{"compound": "EuNi4Sb2", "space_group": "I4/mcm", "method": "DFT-HSE06", "DOS near EF (about ±0.4 eV) [states/eV per atom]": 0.448, "near-EF spin polarization [%]": 5.37, "maximum spin magnetic moment on a single atom [μ_B]": 6.933}
{"compound": "Sc₃Cu₂Zn", "space_group": "P4/mmm", "method": "PBEsol+SOC", "DOS near EF (about ±0.2 eV) [states/eV per atom]": 0.759}
{"compound": "K₂GeAs₂", "space_group": "Ibam", "method": "r2SCAN+rVV10", "E_f [eV/atom]": -0.51}
{"compound": "RbSeF₅", "space_group": "Pnma", "method": "DFT-r2SCAN", "high-frequency edge of the phonon DOS [cm-1]": 662, "maximum longitudinal phonon frequency at the Gamma point [cm-1]": 662, "mean vibrational frequency [cm-1]": 248, "Debye temperature from the mean phonon frequency [K]": 476, "largest phonon DOS gap [cm-1]": 66, "phonon zero-point energy EZP [meV atom⁻¹]": 46.2}